Computed values

monoclinic Ca₃Si₂As₄ (#15), for T = 300 K
functional: DFT (r2SCAN)
cutoff frequency for 50% of the phonon heat transport: 55 1/cm
cutoff frequency for 90% of the phonon heat transport: 123 1/cm

rhombohedral RbNdTe₂ (#166), for T = 300 K
functional: r²SCAN+rVV10
cutoff frequency for 50% of the phonon heat transport: 48 1/cm
cutoff frequency for 90% of the phonon heat transport: 90 1/cm

C54 TiSi2 (Fddd), at 300 K
functional: DFT (r2SCAN)
cutoff frequency for 50% of the phonon heat transport: 158 1/cm
cutoff frequency for 90% of the phonon heat transport: 287 1/cm

zircon-type yttrium arsenate, for T = 300 K
functional: DFT (r2SCAN)
cutoff frequency for 50% of the phonon heat transport: 82 1/cm
cutoff frequency for 90% of the phonon heat transport: 203 1/cm

rhombohedral PtSn₃S₈ (#166), for T = 300 K
functional: r²SCAN+rVV10
cutoff frequency for 50% of the phonon heat transport: 54 1/cm
cutoff frequency for 90% of the phonon heat transport: 116 1/cm

α-beryllium bromide, for T = 600 K
functional: r²SCAN+rVV10
cutoff frequency for 50% of the phonon heat transport: 82 1/cm
cutoff frequency for 90% of the phonon heat transport: 438 1/cm

phenacite-type zinc germanate, for T = 300 K
functional: DFT (r2SCAN)
cutoff frequency for 50% of the phonon heat transport: 49 1/cm
cutoff frequency for 90% of the phonon heat transport: 115 1/cm

rhombohedral RbSmTe₂ (#166), for T = 300 K
functional: r²SCAN+rVV10
cutoff frequency for 50% of the phonon heat transport: 48 1/cm
cutoff frequency for 90% of the phonon heat transport: 90 1/cm